Calculated properties

compound	symmetry	system	theory	result	measured
K3CuO2	P41212	-	r2SCAN	EFG tensor eigenvalue Vzz for Cu -11.1 ×10²¹ V/m²; asymmetry parameter η of the Cu EFG tensor 0.04; Cu quadrupolar coupling constant CQ (absolute value) 58.8 MHz; highest ν_NQR(Cu) 29.4 MHz	-
Fe13Si3	Pm-3m	-	r2SCAN	cell volume per atom 11.3 Å³ per atom	-
MnTeF2	R-3m, rhombohedral	-	r2SCAN+U+rVV10	mean Bader charge on manganese atoms 1.64 e; mean Bader charge on tellurium atoms 0.02 e; mean Bader charge on fluorine atoms -0.83 e	-
Ba3AlO5	I4/mcm, tetragonal	Al-site Pb (Pb_Al), 1 in 8	vdW-DF2	DOS within ~0.4 eV of EF 0.880 states/eV per atom	-
Li26AgBi9	P-62m	-	r2SCAN+rVV10	cell volume per atom 20.8 Å³ per atom	-
dititanium nitride (101) (anti-rutile type) covered by lanthanum (111)	-	-	r2SCAN+rVV10	separation work 2.49 J m-2; W_adh (upper limit 2 × metal surface energy) 1.70 J m-2; wetting angle θ 0 deg; interfacial distance 2.10 angstrom	-
SiSe2	P4_2/mnm, tetragonal	-	r2SCAN	mass density 4.665 g/cm^3; mean NN distance 2.379 angstrom; cell parameter a 6.152 angstrom; cell parameter along the c axis 3.499 angstrom; Se-site bond length averaged over the 3 nearest neighbours 2.499 angstrom	SiSe2 (phase not stated): density 3.665 g/cm³
LiScVO4	Imma	-	r2SCAN+U	me* (DOS) 1.6 mₑ; Nc at 300 K 5e+19 cm^-3; energy offset of the next same-spin conduction band 0.08 eV; effective mass of a hole (m*h) 4.6 mₑ; density of states effective mass of holes 12 mₑ; valence-band effective DOS at 300 K 1.1e+21 cm^-3	-